First-principles data

WCsO2F3 (Imma) was studied in r2SCAN meta-GGA, where its energy above the convex hull equals 4 meV per atom, its crystal binding energy relative to isolated atoms equals 5.24 eV atom⁻¹, its calculated density equals 5.19 g cm⁻³ and its formation energy per atom including spin-orbit coupling equals -2.803 eV atom⁻¹.
Within r2SCAN meta-GGA, OsInSr2O6 (P2_1/c) is found to have an energy above the convex hull of 0.0 meV per atom, a crystal binding energy relative to isolated atoms of 5.35 eV atom⁻¹, a calculated density of 7.29 g cm⁻³ and a formation energy per atom including spin-orbit coupling of -2.234 eV atom⁻¹.
Within r²SCAN+U+rVV10, MnSrLiCl6 (C2) is found to have an energy above the convex hull of 49 meV per atom and a calculated density of 2.76 g cm⁻³.
Within r²SCAN+rVV10, K3Rb3Te2S4 (P-62m) is found to have an energy above the convex hull of 30 meV per atom, a crystal binding energy relative to isolated atoms of 2.94 eV atom⁻¹, a calculated density of 2.92 g cm⁻³ and a formation energy per atom including spin-orbit coupling of -1.062 eV atom⁻¹.
CeFrCl5 (Immm) was studied in r²SCAN+U, where its energy above the convex hull equals 41 meV per atom and its calculated density equals 3.65 g cm⁻³.
Within r2SCAN meta-GGA, Y5O10Se2Br3 (C2/m) is found to have an energy above the convex hull of 0.0 meV per atom, a crystal binding energy relative to isolated atoms of 5.65 eV atom⁻¹ and a calculated density of 4.96 g cm⁻³.
CdTaBF10 (P2_1/c) was studied in r2SCAN meta-GGA, where its energy above the convex hull equals 0.0 meV per atom, its crystal binding energy relative to isolated atoms equals 5.01 eV atom⁻¹, its calculated density equals 4.80 g cm⁻³ and its formation energy per atom including spin-orbit coupling equals -3.158 eV atom⁻¹.
Within r2SCAN meta-GGA, Na4Ga3Si3O12Br (P-43n) is found to have an energy above the convex hull of 0.0 meV per atom, a crystal binding energy relative to isolated atoms of 5.18 eV atom⁻¹ and a calculated density of 2.99 g cm⁻³.